* ordered Cd0.4Zn0.6S0.6Te0.4 (space group R3m): PBEsol conventional cell volume (hexagonal axes, 30 atoms) 741.3 Å³
* Ca3CdO4 (space group R-3m): PBEsol conventional cell volume (hexagonal axes, Z = 6) 644.6 Å³
* RbPO3 (space group P2_1/c): MACE-MPA-0 (machine-learned potential) conventional cell volume 354.8 Å³, number of formula units Z 4
* Sn4AsF4Cl (space group Cm): rev-vdW-DF2 conventional cell volume (20 atoms) 424.1 Å³, volume per atom 21.20 Å³
* ordered Hf0.5Zr0.5C (space group P4/mmm): r2SCAN+rVV10 conventional cell volume 50.81 Å³, number of atoms in the cell 4, volume per atom 12.70 Å³
* CdZnO2 (space group I-42d): r2SCAN conventional cell volume 221.2 Å³, number of formula units Z 4
* AgPtSe2 (space group R3m): r2SCAN+rVV10 conventional cell volume (hexagonal axes) 257.6 Å³, number of atoms in the cell 12, volume per atom 21.47 Å³
* CoCu3Ga6 (space group P3m1): revTPSS conventional cell volume 141.7 Å³, number of atoms in the cell 10, volume per atom 14.17 Å³
* PbCdSnS3 (space group P3m1): SevenNet-0 (machine-learned potential) conventional cell volume 146.5 Å³, number of atoms in the cell 6
* HfNb5Au2 (space group P-4m2): r2SCAN+rVV10 conventional cell volume (Z = 1) 143.7 Å³, volume per atom 17.97 Å³
* YBe2Ge2 (space group I4/mmm): r2SCAN conventional cell volume (10 atoms) 157.3 Å³
* δ-TiH2 (space group Fm-3m): revPBE+D3 conventional cell volume (Z = 4) 80.16 Å³, volume per atom 6.680 Å³